Simulation summary

FeOCl-type titanium nitride bromide was studied in rev-vdW-DF2, where its density equals 4.28 g/cm³ and its energy above competing phases equals -28 meV/atom. Within HSE06@PBE, AlBN<sub>2</sub> (#160) is found to have a calculated smallest direct gap of 5.362 eV. SrCu<sub>2</sub>Si<sub>2</sub> (#139) was studied in r2SCAN meta-GGA, where its density equals 5.21 g/cm³, its cohesive energy equals 4.16 eV/atom and its states at Fermi level equals 0.31 per eV per atom. Within HSE06@PBE, Li7TaO6 (R3) is found to have a calculated smallest direct gap of 6.534 eV. TiPt<sub>8</sub> (#139) was studied in DFT (PBE), where its shear modulus equals 87 GPa and its Young's modulus equals 233 GPa. double perovskite Ba<sub>2</sub>MgTeO<sub>6</sub> was studied in r2SCAN meta-GGA, where its density equals 6.44 g/cm³, its energy above competing phases equals -88 meV/atom and its cohesive energy equals 5.03 eV/atom. NaInS2 (R-3m) was studied in PBE0@PBE, where its calculated band gap equals 3.51 eV. Measurements on it find a band gap of 2.3 eV. FePSe<sub>3</sub> (#2) was studied in r2SCAN+rVV10, where its magnetic moment equals 0.00 μB/atom. Ta<sub>3</sub>Nb<sub>2</sub>IrB<sub>2</sub> (#38) was studied in r2SCAN meta-GGA, where its density equals 13.75 g/cm³, its energy above competing phases equals 125 meV/atom, its cohesive energy equals 7.60 eV/atom and its states at Fermi level equals 0.47 per eV per atom. Ru<sub>2</sub>Be<sub>2</sub>Si (#139) was studied in r2SCAN meta-GGA, where its density equals 7.32 g/cm³, its cohesive energy equals 5.18 eV/atom and its states at Fermi level equals 0.77 per eV per atom. Within r2SCAN+rVV10, Gd<sub>2</sub>GeI<sub>2</sub> (#164) is found to have a density of 6.38 g/cm³, an energy above competing phases of -45 meV/atom and a cohesive energy of 4.50 eV/atom. MoAgZn<sub>8</sub> (#164) was studied in r2SCAN meta-GGA, where its formation energy equals 0.01 eV/atom. LiSbS<sub>2</sub> (#36) was studied in r2SCAN+rVV10, where its density equals 3.62 g/cm³ and its cohesive energy equals 3.39 eV/atom. Within r2SCAN meta-GGA, BaZn<sub>2</sub>S<sub>3</sub> (#115) is found to have a bulk modulus of 66 GPa. Y<sub>6</sub>Co<sub>2</sub>B (#71) was studied in DFT (PBEsol), where its density equals 5.56 g/cm³ and its states at Fermi level equals 0.91 per eV per atom. Within r2SCAN+U, KMn2O4 (P21) is found to have a largest atomic moment of 3.89 μB, a magnetisation of 0.00 T and a lead of parallel spins over the best other order of -2 meV per magnetic atom. Within r2SCAN meta-GGA, NaCuVF<sub>6</sub> (#7) is found to have a calculated least direct gap of 0.29 eV. HfAl<sub>2</sub> (#65) was studied in DFT (PBEsol), where its calculated band gap equals 0.00 eV. Within r2SCAN meta-GGA, BaHgZnSb<sub>2</sub> (#62) is found to have a formation energy of -0.60 eV/atom. Within r2SCAN meta-GGA, rock-salt boron nitride is found to have a Poisson's ratio (Hill average) of 0.177. Experimentally, BN (cubic, F-43m) has a Poisson's ratio of 0.121 (298 K, isotropic aggregate average from single-crystal elastic constants). Ga<sub>2</sub>AlSbAs<sub>2</sub> (#119) was studied in rSCAN, where its electron effective mass equals 0.07 m_e. HfTiN<sub>2</sub> (#129) (2 + 2 superlattice) was studied in DFT (PBEsol), where its calculated band gap equals 0.00 eV. Within r2SCAN+rVV10, europous sulfate (#160) is found to have a calculated band gap of 1.59 eV. the orthorhombic dicadmium stannate(010) surface (14.9 Å film) was studied in DFT (PBEsol), where its surface ionization energy equals 5.92 eV. Within a learned potential, on a structure that the potential relaxed and DFT didn't, zinc imide (#5) is found to have a volume by a learned potential, on a structure that it relaxed and DFT didn't of 10.45 Å³ per atom, a formation energy by a learned potential, on a structure that it relaxed and DFT didn't of -0.110 eV per atom and an energy above rivals by a learned potential, on a structure that it relaxed and DFT didn't of 39 meV per atom. Within DFT-LDA, a neutral molybdenum vacancy (V<sub>Mo</sub>) in NbMoS<sub>4</sub> (#187) (24-atom cell, from the pure elements) (remark: doubtful: it includes the strain energy of another functional's geometry) is found to have a formation energy of 6.95 eV. WTaGe<sub>2</sub>Si<sub>2</sub> (#99) was studied in r2SCAN meta-GGA, where its density of states within about 0.2 eV of the Fermi level equals 0.220 states/eV per atom, its shear modulus (Hill average) equals 163.0 GPa, its Young's modulus (Hill average) equals 381.2 GPa, its elastic constant C11 equals 331.6 GPa, its elastic constant C12 equals 130.9 GPa and its elastic constant C13 equals 93.64 GPa. Within r2SCAN meta-GGA, TiNbSi (#62) is found to have a calculated band gap of 0.00 eV. Within r2SCAN meta-GGA, YPtPb (#189) is found to have a formation energy of -0.97 eV/atom. CdZnS2 (P-4m2) (+1.2% biaxial strain in the (001) plane) was studied in DFT (PBEsol), where its lowest optical phonon at the zone centre (negative if imaginary) equals 68.74 cm⁻¹. cubic perovskite CsCdF3 (Pm-3m) (+2% biaxial strain in the (001) plane) was studied in r2SCAN meta-GGA (remark: doubtful), where its hole mass (harmonic mean over directions) equals 1.002 m_e. Within r2SCAN+rVV10, Zn<sub>2</sub>SeCl<sub>2</sub> (#5) (remark: or more) is found to have a hole mass in the heaviest direction of 50 mₑ.